First-principles data

orthorhombic Y3Ba2Si2O8F5 (Pba2)
functional: HSE06
electronic dielectric constant: 2.78
refractive index n: 1.67
Δn: 0.033
below-gap reflectance: 0.063
clamped-ion polarisability: 25.4 Å³ per formula unit

AgInS2 (R-3m)
functional: HSE06
electronic dielectric constant: 8.21
refractive index n: 2.87
Δn: 0.045
below-gap reflectance: 0.233
clamped-ion polarisability: 13.4 Å³ per formula unit
experiment: AgInS2 (chalcopyrite, I-42d): refractive index 2.5

LiLa(CN2)2 (P21/m)
functional: HSE06
electronic dielectric constant: 3.83
refractive index n: 1.96
Δn: 0.373
below-gap reflectance: 0.105
clamped-ion polarisability: 11.9 Å³ per formula unit

rhombohedral SnZnF6 (R-3)
functional: HSE06
electronic dielectric constant: 2.17
refractive index n: 1.47
Δn: 0.011
below-gap reflectance: 0.036
clamped-ion polarisability: 7.10 Å³ per formula unit